Calculated properties

PBEsol run on tetragonal BaCaZnAu2 intermetallic (I-4m2) finished: unit cell volume (10 atoms) = 253.9 Å³
r2SCAN run on orthorhombic Sr2Ni2Au intermetallic (Immm) finished: volume of the conventional unit cell = 217.1 Å³, number of formula units Z = 2, volume per atom = 21.71 Å³
r2SCAN run on orthorhombic YPd2Be3 intermetallic (Amm2) finished: unit cell volume (Z = 2) = 168.2 Å³
PET-MAD-S 1.6 (machine-learned potential) run on monoclinic Mg5HgSTe2Se3 (Cm) finished: unit-cell volume = 683.7 Å³, number of atoms in the cell = 24, volume per atom = 28.49 Å³
r2SCAN run on cubic Sr2InTaO6 (strontium indium tantalum oxide) (Fm-3m) finished: unit cell volume = 546.0 Å³, number of formula units Z = 4
LDA run on trigonal RhAuSn2 intermetallic (P-3m1) finished: volume of the conventional unit cell = 79.48 Å³, number of atoms in the cell = 4, volume per atom = 19.87 Å³
EAM (force field) run on orthorhombic Ta4Co intermetallic (Ibam) (remark: doubtful: it relaxed to a cell whose proportions differ from the given one's by over 8%) finished: unit cell volume = 321.7 Å³, number of atoms in the cell = 20
r2SCAN run on α-Na3AlF6 finished: conventional cell volume (Z = 2) = 232.6 Å³, volume per atom = 11.63 Å³
r2SCAN run on schafarzikite-type ZnSb2O4 finished: conventional cell volume = 435.7 Å³, number of formula units Z = 4
optB88-vdW run on tetragonal CaRhMnSi2 (calcium rhodium manganese silicide) (I-4m2) finished: unit-cell volume = 165.7 Å³, number of formula units Z = 2
HSE06 run on rhombohedral Al6N5Sb (R3) finished: cell volume V (hexagonal axes) = 452.0 Å³, number of atoms in the cell = 36
r2SCAN run on TaMo2N3 (P-6m2) finished: unit cell volume = 61.56 Å³, number of formula units Z = 1
PET-OMAD-S (machine-learned potential) run on trigonal SnSi5 (tin silicide) (P3m1) finished: volume of the conventional unit cell = 132.9 Å³, number of atoms in the cell = 6
r2SCAN run on RbBiSiS4 (P21/c) finished: unit-cell volume = 764.1 Å³, number of formula units Z = 4
PBEsol run on tetragonal Pb2ZrHfO6 (lead zirconium hafnium oxide) (I4mm) finished: unit cell volume = 284.3 Å³, number of formula units Z = 2
r2SCAN+rVV10 run on triclinic NbBi2Sb (niobium bismuth antimonide) (P1) finished: cell volume (Z = 20) = 2312 Å³
PBEsol run on tetragonal Cs2ScAgCl6 (cesium scandium silver chloride) (P4/mmm) finished: unit cell volume = 279.3 Å³, number of atoms in the cell = 10
CHGNet 0.3.0 (machine-learned potential) run on tetragonal Fe2BiO (iron bismuth oxide) (I41/amd) finished: unit cell volume (16 atoms) = 286.4 Å³
r2SCAN run on PtIrCu2Al2 (Fmm2) finished: volume of the conventional unit cell = 346.5 Å³, number of atoms in the cell = 24
r2SCAN run on Hg6SSeTe4 (P3m1) finished: conventional cell volume = 395.6 Å³, number of formula units Z = 1
BEEF-vdW run on trigonal ZnO (zinc oxide) (P3m1) finished: volume of the conventional unit cell (Z = 5) = 125.8 Å³
r2SCAN run on tetragonal Zr2TaOs5B2 (zirconium tantalum osmium boride) (P4/mbm) finished: unit-cell volume (20 atoms) = 281.6 Å³, volume per atom = 14.08 Å³
vdW-DF-cx run on trigonal TaWSi (tantalum tungsten silicide) (P3m1) finished: unit cell volume = 49.43 Å³, number of formula units Z = 1
r2SCAN+U run on ZnMnO2 (Cm) finished: volume of the unit cell (Z = 4) = 200.8 Å³